Simulation summary

zinc hydroxyphosphate (Zn2(PO4)(OH)) (P-1, no. 2)
functional: r2SCAN+D4
calculated energy band gap: 4.05 eV

KLiZnO2 (C2/m, no. 12)
functional: r2SCAN, averaged at 300 K
average effective mass of holes: 2.88 mₑ

cadmium telluride (CdTe)
functional: r2SCAN0
calculated energy band gap: 2.55 eV
expt.: band gap = 1.44 eV (cubic, direct)

fcc lithium, (110) biaxial strain, ε = +1.2%
functional: r²SCAN
λ_ep: 0.361
electronic MFP λ_e (T = 300 K): 12.20 nm
expt.: unstrained Li (phase not stated): electron–phonon coupling constant = 0.4 (recommended thermodynamic lambda)